DFT results

compound  symmetry  method  bulk modulus B [GPa]
Mo$_{2}$CrLiO$_{8}$  P-1, triclinic  r²SCAN+U  62
Ti3Ir3Al2  R3m  r²SCAN  208
Cu$_{2}$Rh$_{4}$Y$_{2}$B  I4/mmm, tetragonal  r²SCAN  161
Hf$_{4}$CaN$_{5}$  R-3m, rhombohedral  r²SCAN  235
LaIrCuZn  R3m  MACE-MPA-0 (machine-learned potential)  75
InScN$_{2}$  R-3m, rhombohedral  GGA-PBEsol  196
CrNaCs$_{2}$H$_{6}$  P-3m1, trigonal  r²SCAN  12
In$_{4}$LaCa$_{2}$Sr  R-3m, rhombohedral  r²SCAN  39